## LiTaTe2 in #194
PBEsol results
crystallographic density Dx: 8.368 g/cm3
average nearest-neighbor distance: 2.804 Å
lattice parameter along the a axis: 3.707 Å
c: 14.78 Å
mean distance between the tantalum site and the 6 closest atoms: 2.781 Å

## Ag2SbAsTe4 in #10
r2SCAN+rVV10 results
spectral width of the hyperbolic regime: 0.00 eV
average interband ε₂ between 800 and 2500 nm: 29

## Sr0.5Ba1.5SiO4 in #62, random solid solution
r²SCAN results
formation energy: -3.3 eV atom⁻¹

## Ga4N2AsSb in #25
r²SCAN results
electronic density of states near the Fermi level (within about 0.2 eV): 0.176 states/eV per atom